Computed values

monoclinic Sr3Ta2O8 (strontium tantalum oxide) (No. 15), (001) surface, top layer half a layer of Sr, then O, O, Ta, O, O, Sr, O, O, Ta, O, O, 2 Sr and O, from the bulk band edges; r²SCAN; conduction band minimum below the vacuum level: 1.67 eV
tetragonal ZnInAlTe4 (zinc indium aluminum telluride) (No. 82), Pb_{In}, sublattice concentration 1/8; HSE (remark: doubtful); net spin magnetic moment per cell: 1 μB